Task: estimate the r2SCAN meta-GGA result for Rh2AlGaGe (space group Cm).
Answer: unit cell volume (Z = 2) 153.9 Å³

Q: What does SevenNet-l3i5+D3(BJ) (machine-learned potential) give for Sr2HfTe4 (space group Pbam)?
A: The unit cell volume is 471.6 Å³ and the number of formula units Z is 2.

Q: What does r2SCAN+rVV10 give for Cd2CuInSe4 (space group Cm)?
A: The unit cell volume is 419.8 Å³ and the number of formula units Z is 2.

Q: What does MACE-MPA-0 (machine-learned potential) give for BaAuSn (space group P63/mmc)?
A: The unit cell volume (6 atoms) is 196.8 Å³.